DFT (r2SCAN) predicts that HfTa8Nb2 (space group C2/m) has a nearest-neighbour Ta–Nb distance of 2.82 Å, a minimum Ta–Ta interatomic distance of 2.83 Å and a nearest-neighbour Hf–Ta distance of 2.96 Å.